DFT results

Compound  Space group  Method  Adsorption energy of H by RPBE [eV]
NbFeB(11-21) slab  P-62m  RPBE  -0.946